First-principles data

Co5 Ir1 (P-62m, No. 189); DFT (r2SCAN); C11 379 GPa; C12 214 GPa; C13 143 GPa; C33 446 GPa; C44 99.5 GPa
Mn7 Pd9 (I4/mmm, No. 139); DFT (r2SCAN); magnetization 0.22 T; Fermi-level spin polarization 28 %
Fe2Si (P-3m1), Pd substituting for Si, 1 in 12; DFT-PBEsol; unit-cell edge length a 3.904 Å; unit-cell edge length c 4.795 Å; average bond length at the dopant site (8 nearest neighbors) 2.477 Å; volume change per atom 1.483 %
Ag2 In4 Sr1 (Pnma, No. 62); DFT (r2SCAN); N_4d(E_F) of Sr in states/(eV·Sr atom) 0.31; N_4d(E_F) of Ag in states/(eV·Ag atom) 0.044; N_5s(E_F) of In in states/(eV·In atom) 0.073; N_5p(E_F) of In in states/(eV·In atom) 0.33
Au1 P1 Sr2 (P2_1/m, No. 11), free carriers (electrons); r²SCAN + SOC (remark: The undoped crystal's own electrons and holes change the coefficient by 10 μV/K or more up to 10¹⁸ per cm³ at 900 K, and the second set's often at heavier doping and lower temperature too. Those values hang on the gap, and on giving electrons and holes the same relaxation time. r2SCAN usually makes a gap too narrow. HSE06 gives these bands a gap of 1.18 eV); highest power factor normalised by the relaxation time at 300 K 8.1 ×10¹⁰ W/(m K² s); highest power factor normalised by the relaxation time at 600 K 23 ×10¹⁰ W/(m K² s); highest power factor normalised by the relaxation time at 900 K 43 ×10¹⁰ W/(m K² s)
Pt (111)/SnO2 (101) interface; r²SCAN+rVV10 with HSE06 band edges; φ_Bn 0.49 eV
Ir2 Mg8 Pt1 (Immm, No. 71); DFT (r2SCAN); free-carrier plasma frequency 5.05 eV; v_F,rms 6.84 ×10⁵ m/s; ρλ 14.2 ×10⁻¹⁶ Ω m²; ħω_p,min 4.44 eV; maximum plasma frequency 5.39 eV; ρ × λ (best axis) 12.3 ×10⁻¹⁶ Ω m²
O4 V1 W1 (Pbcn, No. 60), (111) facet; DFT (r2SCAN); surface energy γ 1.39 J m-2